Task: estimate the r²SCAN+U result for Pu₂AcCs₂O₇ (I4/mmm).
Answer: calculated VBM–CBM gap 0.69 eV

Q: What does r²SCAN+rVV10 give for amorphous Si65Al35 oxynitride with 53% N (remark: a learned potential made the glass)?
A: The clamped-ion relative permittivity is 3.32 and the static relative permittivity is 8.07.

Task: estimate the r²SCAN+rVV10 result for Fm3̄m HfN(100) on Pa3̄ PtP₂(110).
Answer: smallest cross-interface atomic separation 2.34 Å and interfacial dipole shift -3.05 eV

Q: What does DFT-LDA give for PtRh₂Ti₃ (P4/mmm) (using the Sc₃Rh₂Pt cell parameters)?
A: The DOS within ~0.2 eV of EF is 1.631 states/eV per atom.

Task: estimate the r²SCAN shifted to the HSE06 gap with spin–orbit coupling result for Pb₂CdMgCs₄ (C2/m).
Answer: calculated excess of the optical onset over the energy gap 0.36 eV, photon energy hν at the 10 per micron onset of direct absorption 1.17 eV, optical absorption coefficient for vertical transitions at a wavelength of 589 nm 51 per μm and maximum theoretical PV efficiency for a 0.5-micrometer-thick absorber (direct absorption only) 7.2 %

Q: What does r²SCAN+rVV10 give for C₂₄H₃₀N₆O₆S₄ (P1̄)?
A: The electron density-of-states effective mass is 5.6 mₑ, the effective density of states for electrons at T = 300 K is 3.3e+20 per cm³, the energy difference between the first and second conduction bands is 0.48 eV, the valence-band density-of-states effective mass is 14 mₑ, the effective valence band density of states (300 K) is 1.4e+21 per cm³ and the energy separation ΔE to the next valence band is 0.86 eV.

Task: estimate the r2SCAN meta-GGA result for Am3TaO7 (Cmcm).
Answer: energy above the ground-state hull 0.0 meV per atom, cohesive energy of the solid 6.45 eV atom⁻¹, density 10.88 g cm⁻³ and formation enthalpy with spin-orbit coupling -3.325 eV atom⁻¹

Task: estimate the SCAN0 result for Mg8SSe7 (P3m1).
Answer: calculated VBM–CBM gap 4.74 eV

Q: What does GW (G0W0 from HSE06) give for Bi₂BaS₆ (P3̄1m)?
A: The calculated VBM–CBM gap is 1.33 eV.

Task: estimate the r²SCAN+rVV10 result for I4/mcm CuAl₂(110) on R3̄ CaPdF₆(011̄2) (remark: this method failed a lab check: work of separation).
Answer: interfacial work of separation 7.08 J/m²

Task: estimate the MACE-MPA-0 (machine-learned potential) result for NbAlMg₂O₆ (R3).
Answer: bulk modulus 169 GPa

Q: What does r2SCAN meta-GGA give for Rh₂SmB₂C(101) surface (I4/mmm) (terminated by half a plane of Sm, with Rh beneath)?
A: The outward shift δz of outer Sm atoms with respect to mid-slab is -0.36 Å.

Q: What does r2SCAN meta-GGA give for Al₁₂Ir₆Ba (R3̄m)?
A: The intensity reflection coefficient at 450 nm is 44 %, the intensity reflection coefficient at 550 nm is 41 %, the intensity reflection coefficient at 633 nm is 37 % and the intensity reflection coefficient at 650 nm is 35 %.

Task: estimate the r2SCAN meta-GGA result for InPd₃Ti (C2/m).
Answer: real dielectric function ε1(633 nm) -0.27 and ε2 at 633 nm 26

Q: What does r²SCAN+rVV10 give for BiTm₂Na₃Se₆ (C2/m)?
A: The electron effective mass along an axis tilted 7 degrees from [101] is 0.61 mₑ, the me*[010] is 0.71 mₑ and the electron effective mass along an axis tilted 8 degrees from [101̄] is 1.0 mₑ.

Task: estimate the r2SCAN meta-GGA result for Pt₃PdLa₂As₄ (P4̄m2).
Answer: formation energy -1.05 eV atom⁻¹

Q: What does HSE06 hybrid DFT give for a titanium-site vacancy (V_Ti) in Ti₄Sr₃BaO₁₂ (P4/mmm) (Wyck. 2h, x/a = 0.5, y/b = 0.5, z/c = 0.13) (remark: By its imaginary polar vibration the perfect crystal would distort at 0 K, and these numbers are for the undistorted form)?
A: The (2+/+) level relative to the valence band maximum is 0.74 eV, the (2+/+) level's depth below the conduction band minimum is 2.54 eV, the (+/0) level relative to the valence band maximum is 1.04 eV, the (+/0) level's depth below the conduction band minimum is 2.25 eV, the (0/4−) level relative to the valence band maximum is 1.28 eV and the (0/4−) level's depth below the conduction band minimum is 2.01 eV.

Q: What does r2SCAN meta-GGA give for Pt₃RhFe₂ (Cmmm)?
A: The average Bader volume per Fe atom is 10.0 Å³, the average Bader volume per Rh atom is 14.2 Å³ and the average Bader volume per Pt atom is 17.1 Å³.

Q: What does MS1 give for CdHg₃SSe₃ (R3m) (remark: doubtful: it includes the strain energy of another functional's geometry)?
A: The formation energy is -0.11 eV atom⁻¹.

Task: estimate the r²SCAN with HSE06 band edges result for a calcium-site vacancy (V_Ca) in β-calcium nitride (under the most favorable growth conditions for the defect).
Answer: ΔEf(q = +4) with the Fermi energy at the VBM 2.00 eV, ΔEf(q = +1) with the Fermi energy at the VBM 2.75 eV and ΔEf(q = -2) with the Fermi energy at the VBM 5.89 eV

Task: estimate the r²SCAN+U result for WZrO₄ (I4₁/amd) (T/K = 600).
Answer: median mean free path of heat carriers 9.7 nm, median heat-carrier speed 4.1 km s⁻¹ and median τph (heat carriers) 3.0 ps

Q: What does r²SCANh give for layered LiCoO2 (R-3m)?
A: The calculated VBM–CBM gap is 3.43 eV.

Q: What does HSE06 with spin–orbit coupling give for electron carriers in Zn₂Ag₂TeO₆ (C2/m)?
A: The Seebeck coefficient (1e+18 cm⁻³ doping, 300 K) is -384 uV/K, the Seebeck coefficient (1e+19 cm⁻³ doping, 300 K) is -196 uV/K and the Seebeck coefficient (1e+20 cm⁻³ doping, 300 K) is -60 uV/K.

Q: What does PET-OMAD-S (machine-learned potential) give for Li2Be2PAs (P4mm)?
A: The lowest zone-centre optic mode frequency (negative when imaginary) is 157.4 cm-1.

Task: estimate the r2SCAN meta-GGA result for Ir₆Hf₂B (Fm3̄m).
Answer: density of states at the Fermi level with spin-orbit coupling 0.33 per eV per atom and atomization energy per atom with SOC 7.18 eV atom⁻¹

Task: estimate the r²SCAN+rVV10 result for C₁₄H₁₈Cl₂N₂O₂ (P1̄).
Answer: calculated VBM–CBM gap 3.09 eV

Q: What does r2SCAN meta-GGA give for CuSr₂Ge₃ (Fmmm)?
A: The elastic stiffness constant C11 is 151 GPa, the elastic stiffness constant C12 is 18.3 GPa, the elastic stiffness constant C13 is 35.9 GPa, the elastic stiffness constant C22 is 97.3 GPa, the elastic stiffness constant C23 is 16.6 GPa and the elastic stiffness constant C33 is 153 GPa.

Task: estimate the r2SCAN meta-GGA result for BaLa2Ag2In2 (R-3m).
Answer: ratio of absorption cross-section to particle volume for a small sphere suspended in water at wavelengths of 400 to 700 nm 20 μm²/μm³ and ratio of absorption cross-section to particle volume for a small sphere suspended in water at wavelengths of 700 to 1350 nm 5.0 μm²/μm³

Task: estimate the r²SCAN+rVV10 result for the (011̄2) facet of manganese phosphorus triselenide (MnPSe₃) (R3̄) (terminated by half a plane of Se, with Mn, 2 Se and P beneath, from the bulk band edges).
Answer: surface ionization potential (IP) 5.36 eV

Q: What does HISS give for substitutional barium on the strontium site (Ba_Sr) in SnMg₄Sr₂Ge₃ (C222) (site fraction 1/6) (remark: doubtful)?
A: The DOS within ~0.4 eV of EF is 0.138 states/eV per atom.

Task: estimate the r2SCAN meta-GGA result for Pr2RuCd4 (P4/nmm) (remark: only rough, in a semimetal).
Answer: second-largest principal plasma energy ħω_p as a fraction of the largest 1

Task: estimate the r2SCAN meta-GGA result for holes trapped by the film itself in a-La₂Si₂O₇ (site-to-site average) (remark: the same calculation in HSE06 failed its lab check; a learned potential made the glass).
Answer: (2+/+) level relative to the valence band maximum 0.86 eV, (+/0) level relative to the valence band maximum 0.32 eV and (2+/0) level relative to the valence band maximum 0.59 eV